When HfTi3Ru4 (Pmmm) is calculated with r²SCAN, the 400–700 nm absorption cross section per volume of a sphere in water in the small-particle limit is 7.2 μm²/μm³ and the 700–1350 nm absorption cross section per volume of a sphere in water in the small-particle limit is 3.1 μm²/μm³.